First-principles data

| formula | symmetry | case | functional | result |
|---|---|---|---|---|
| orthorhombic MoRaF₅ | P2₁2₁2₁ | - | r2SCAN+U | computed energy band gap 4.6 eV |
| tetragonal ZnRhNi₂N | P4/mmm | - | r²SCAN | V_zz at the Zn nucleus 3.47 ×10²¹ V/m²; EFG asymmetry parameter η at the Zn site 0.00; magnitude of C_Q(Zn) 10.2 MHz; highest ν_NQR(Zn) 3.07 MHz; V_zz at the N nucleus 0.87 ×10²¹ V/m²; EFG asymmetry parameter η at the N site 0.00 |
| monoclinic FeCo₂ | C2/c | uniaxially strained by +1.2% along [010] | PBEsol+DMFT | computed energy band gap 0.0 eV |
| LaCu2InSn | P4/nmm | - | r²SCAN | magnitude of C_Q(In) 155 MHz; highest ν_NQR(In) 25.8 MHz; V_zz at the Sn nucleus 3.99 ×10²¹ V/m²; EFG asymmetry parameter η at the Sn site 0.00 |
| Mn4GaAl | Cmmm | - | GGA-PBEsol | formation energy -0.2 eV atom⁻¹ |
| Sr₂Nb₂O₇ (010) (Cmc2₁) on top of CuGaSe₂ (101) (I-42d), fit 2 | - | - | r2SCAN+rVV10 with HSE06 band edges | valence band discontinuity ΔE_v (positive if higher in Sr₂Nb₂O₇) -2.51 eV; conduction band discontinuity ΔE_c (positive if higher in Sr₂Nb₂O₇) 0.183 eV |
| triclinic C₁₃H₁₀ClNO | P-1 | - | r2SCAN+rVV10 | H–N nearest-neighbor distance 1.02 Å; C–H nearest-neighbor distance 1.08 Å; C–O nearest-neighbor distance 1.23 Å; d_NN(C–C) 1.38 Å; C–Cl nearest-neighbor distance 1.74 Å |
| monoclinic Au₂Ag₆Te₃S | C2 | - | r2SCAN+rVV10 | theoretical density 9.10 g/cm³; E_hull (compound itself excluded from the hull) 12 meV atom⁻¹; atomization energy per atom 3.18 eV atom⁻¹ |
| Ca3LaIr8 | P3m1 | - | r²SCAN | EFG asymmetry parameter η at the La site 0.00 |
| monoclinic KGeH₃ | P2₁/m | vacant Ge site (VGe), Δμ from equilibrium with the host's decomposition products | r2SCAN with HSE06 band edges | ΔH_f (E_F = E_VBM + E_g/2) 0.78 eV |
| trigonal Gd₂O₂CN₂ | P-3m1 | - | r²SCAN | average electron effective mass 6.40 mₑ |
| ZnAlON | P3m1 | - | r²SCAN | theoretical density 4.63 g/cm³; E_hull (compound itself excluded from the hull) 6 meV atom⁻¹; atomization energy per atom 4.86 eV atom⁻¹ |
| EuZn2As2 | P-3m1 | - | r²SCAN | real part of the dielectric constant at a wavelength of 633 nm 14; Im(ε) at 633 nm 4.2 |
| monoclinic AlSr₂GeP | P2₁/m | vacant Sr site (VSr), 2e site, x = 0.18, y = 0.25, z = 0.4, in the growth limit that most favours the defect | r2SCAN+rVV10 with HSE06 band edges | ΔH_f (E_F = E_VBM + E_g/2) 3.17 eV |
| rhombohedral GaCdSbS | R3m | at a temperature of 300 K | r2SCAN+rVV10 | lattice contribution to the thermal conductivity 12 W m⁻¹ K⁻¹; lattice thermal conductivity κ_l in the absence of isotopic disorder 12 W m⁻¹ K⁻¹; phonon thermal conductivity κ_ph in grains of size 100 nm 5.3 W m⁻¹ K⁻¹; thermal diffusivity α (lattice only) 8.4 mm²/s; constant-volume volumetric heat capacity ρc_v 1.45 MJ/(m³ K); heat-capacity-weighted phonon–phonon linewidth in per cent of frequency 0.97 |
| orthorhombic SrMnO₄B | Pnma | - | r2SCAN+U | magnitude of C_Q(Mn) 34.3 MHz; highest ν_NQR(Mn) 9.55 MHz; V_zz at the B nucleus 2.66 ×10²¹ V/m²; EFG asymmetry parameter η at the B site 0.11; magnitude of C_Q(B) 2.61 MHz; highest ν_NQR(B) 1.31 MHz |